Calculated properties

GGA-PBEsol gives AlGaN₂ (R3m) a cell volume (hexagonal axes) of 131.0 Å³ and a number of formula units Z of 3. r²SCAN+rVV10 predicts that Sb₂SiSe₇ (P1) has a cell volume of 2305 Å³, a number of formula units Z of 8 and a volume per atom of 28.81 Å³. r2SCAN meta-GGA predicts that Cr3Pt7 (C2/m) has a cell volume (20 atoms) of 295.9 Å³. SG4 gives MgPt6Cu (Fm-3m) a cell volume of 464.7 Å³ and a number of atoms in the cell of 32. r²SCAN+D3(BJ) predicts that LaHBrI (R3m) has a cell volume (hexagonal axes, Z = 3) of 334.0 Å³ and a volume per atom of 27.83 Å³. r2SCAN meta-GGA gives NaAg2F3 (R-3m) a cell volume (hexagonal axes, 36 atoms) of 488.2 Å³. r2SCAN meta-GGA gives Sn₆Cu₃La₂ (I4mm) a cell volume (22 atoms) of 527.8 Å³ and a volume per atom of 23.99 Å³. GGA-PBEsol predicts that GaCaGeH (P3m1) has a cell volume of 67.91 Å³ and a number of atoms in the cell of 4.